First-principles data

We ran r²SCAN+rVV10 on amorphous 43.4In2O3–27.9HfO2–11.6Al2O3–17.1SnO2 (mol%) (remark: a learned potential made the glass) and found that its ρ is 6.990 g/cm³, its Young's modulus is 132.033 GPa, its average cation coordination number is 5.724, its mean bond length is 2.095 Å and its per-atom formation energy is -2.381 eV atom⁻¹.
We ran r2SCAN on CaRh6As4 (space group P-6m2) and found that its mass density is 9.31 g/cm³, its energy above the convex hull of competing phases is 0 meV per atom, its energy of cohesion is 4.91 eV atom⁻¹ and its DOS(EF) is 0.47 per eV per atom.
When CaGa6Al2 (space group Immm) is calculated with r2SCAN, the mass density is 4.85 g/cm³.
When ordered LiIn0.5Al0.5SSe (space group P1) is calculated with HSE06, the mass density is 3.420 g/cm³, the average nearest-neighbour interatomic distance is 2.368 Å, the a-axis length is 5.783 Å, the unit-cell edge length b is 5.786 Å, the lattice constant c is 6.795 Å and the Li-site bond length averaged over the 4 nearest neighbours is 2.502 Å.